Computed values

When an As vacancy defect (Vac_As) in AsRuTe in P21/c is calculated with r²SCAN with HSE06 band edges (remark: further charges may be stable), the number of unpaired electrons per defect of charge +1 is 0.00, the number of unpaired electrons per defect of charge 0 is 1 and the number of unpaired electrons per defect of charge -1 is 0.00.
We ran r²SCAN with HSE06 band edges on a La vacancy defect (Vac_La) in Ag3LaP2S8 in C2/c and found that its number of unpaired electrons per defect of charge -1 is 0.00, its number of unpaired electrons per defect of charge -2 is 1 and its number of unpaired electrons per defect of charge -3 is 0.00.
When a substitutional B dopant (B_Ge) in type-II clathrate germanium (crystallographic site 8a located at 0.12, 0.12, 0.12) is calculated with r²SCAN with HSE06 band edges, the number of unpaired electrons per defect of charge 0 is 1 and the number of unpaired electrons per defect of charge -1 is 0.00.
When N on the Sn site (N_Sn) in antifluorite magnesium stannide is calculated with r²SCAN with HSE06 band edges, the number of unpaired electrons per defect of charge +1 is 0.00 and the number of unpaired electrons per defect of charge 0 is 1.
We ran r²SCAN with HSE06 band edges on a native Lu interstitial (Lu_i) in zircon lutetium orthovanadate (remark: further charges may be stable) and found that its number of unpaired electrons per defect of charge +3 is 0.00, its number of unpaired electrons per defect of charge +2 is 1 and its number of unpaired electrons per defect of charge +1 is 2.
When vanadium on the Sn site in stannite-type CZTSe is calculated with r²SCAN with HSE06 band edges, the number of unpaired electrons per defect of charge 0 is 1.
We ran r²SCAN with HSE06 band edges on a native Ge interstitial (Ge_i) in BeGeP2 in I-42d (remark: further charges may be stable) and found that its number of unpaired electrons per defect of charge +3 is 1, its number of unpaired electrons per defect of charge +2 is 0.00 and its number of unpaired electrons per defect of charge 0 is 0.00.
We ran r²SCAN with HSE06 band edges on vanadium on the Ga site in GaS6Y3 in Cmc21 and found that its number of unpaired electrons per defect of charge +2 is 0.00, its number of unpaired electrons per defect of charge +1 is 1, its number of unpaired electrons per defect of charge 0 is 2 and its number of unpaired electrons per defect of charge -1 is 3.
When a native Sc interstitial (Sc_i) in zircon-type scandium vanadate in I41/amd is calculated with r²SCAN with HSE06 band edges (remark: further charges may be stable), the number of unpaired electrons per defect of charge +3 is 0.00, the number of unpaired electrons per defect of charge +2 is 1 and the number of unpaired electrons per defect of charge +1 is 2.
When Rb on Li's site in Rb2Li14Pb3O14 in Immm (site 16o at 0.23 0.34 0.13) is calculated with r²SCAN with HSE06 band edges, the number of unpaired electrons per defect of charge +2 is 0.00, the number of unpaired electrons per defect of charge +1 is 1 and the number of unpaired electrons per defect of charge 0 is 0.00.
When an Al vacancy defect (Vac_Al) in Al2GeSe in I-42d is calculated with r²SCAN with HSE06 band edges, the number of unpaired electrons per defect of charge +1 is 0.00, the number of unpaired electrons per defect of charge 0 is 1, the number of unpaired electrons per defect of charge -1 is 0.00 and the number of unpaired electrons per defect of charge -2 is 1.
We ran r²SCAN with HSE06 band edges on S on the Zn site (S_Zn) in ordered ZnSe0.2S0.8 in I-4m2 (4e site (0, 0, 0.2)) and found that its number of unpaired electrons per defect of charge +2 is 0.00, its number of unpaired electrons per defect of charge +1 is 1, its number of unpaired electrons per defect of charge 0 is 0.00, its number of unpaired electrons per defect of charge -1 is 1 and its number of unpaired electrons per defect of charge -2 is 0.00.
When interstitial Se in Al4SnSe7 in Pc is calculated with r²SCAN+rVV10 with HSE06 band edges, the number of unpaired electrons per defect of charge +2 is 0.00, the number of unpaired electrons per defect of charge 0 is 0.00, the number of unpaired electrons per defect of charge -1 is 1 and the number of unpaired electrons per defect of charge -2 is 0.00.
We ran r²SCAN with HSE06 band edges on S on Zn's site in Zn4BeS5 in I-4m2 (site 4e at 0 0 0.41) and found that its number of unpaired electrons per defect of charge +2 is 0.00, its number of unpaired electrons per defect of charge +1 is 1, its number of unpaired electrons per defect of charge 0 is 0.00, its number of unpaired electrons per defect of charge -1 is 1 and its number of unpaired electrons per defect of charge -2 is 0.00.
When V on W's site in Ba2CaWO6 in I4/m is calculated with r²SCAN with HSE06 band edges (remark: further charges may be stable), the number of unpaired electrons per defect of charge +1 is 0.00, the number of unpaired electrons per defect of charge -1 is 0.00 and the number of unpaired electrons per defect of charge -2 is 1.
We ran r²SCAN+rVV10 with HSE06 band edges on F on Se's site in SiSeS in Cmmm and found that its number of unpaired electrons per defect of charge +1 is 0.00, its number of unpaired electrons per defect of charge 0 is 1 and its number of unpaired electrons per defect of charge -1 is 0.00.
We ran r²SCAN with HSE06 band edges on O on Sb's site in Hf2Pd2AlSb in I-42d (remark: further charges may be stable) and found that its number of unpaired electrons per defect of charge 0 is 1 and its number of unpaired electrons per defect of charge -1 is 0.00.
We ran r²SCAN with HSE06 band edges on a native Y interstitial (Y_i) in O12Y4Zr3 in P-1 (remark: further charges may be stable) and found that its number of unpaired electrons per defect of charge +3 is 0.00, its number of unpaired electrons per defect of charge +2 is 1 and its number of unpaired electrons per defect of charge +1 is 0.00.
We ran r²SCAN with HSE06 band edges on N on the Se site (N_Se) in Mg6SSe5 in C2/m (at (x, y, z) = (0, 0.33, 0), Wyckoff 4g) and found that its number of unpaired electrons per defect of charge +2 is 1, its number of unpaired electrons per defect of charge +1 is 0.00 and its number of unpaired electrons per defect of charge -1 is 0.00.
We ran r²SCAN with HSE06 band edges on an O vacancy defect (Vac_O) in BaO2Se2SrZn2 in P3m1 (Wyckoff position 1c at (2/3, 1/3, 0.45)) (remark: further charges may be stable) and found that its number of unpaired electrons per defect of charge +2 is 0.00, its number of unpaired electrons per defect of charge +1 is 1 and its number of unpaired electrons per defect of charge 0 is 0.00.
When interstitial Zr in Hf3ZrO8 in P-1 is calculated with r²SCAN with HSE06 band edges (remark: further charges may be stable), the number of unpaired electrons per defect of charge +4 is 0.00, the number of unpaired electrons per defect of charge +3 is 1, the number of unpaired electrons per defect of charge +2 is 0.00, the number of unpaired electrons per defect of charge +1 is 1, the number of unpaired electrons per defect of charge 0 is 0.00 and the number of unpaired electrons per defect of charge -2 is 0.00.
We ran r²SCAN with HSE06 band edges on F on the O site (F_O) in Au2BaO4 in I41/a (remark: further charges may be stable) and found that its number of unpaired electrons per defect of charge +1 is 0.00 and its number of unpaired electrons per defect of charge 0 is 1.
When Cl on the O site (Cl_O) in Lu4O12Zr3 in P1 (crystallographic site 1a located at 0.47, 0.63, 0.18) is calculated with r²SCAN with HSE06 band edges, the number of unpaired electrons per defect of charge +1 is 0.00, the number of unpaired electrons per defect of charge 0 is 1 and the number of unpaired electrons per defect of charge -1 is 0.00.
We ran r²SCAN with HSE06 band edges on Ga on the In site (Ga_In) in Ba2GaInO5 in Imma and found that its number of unpaired electrons per defect of charge +1 is 1 and its number of unpaired electrons per defect of charge 0 is 0.00.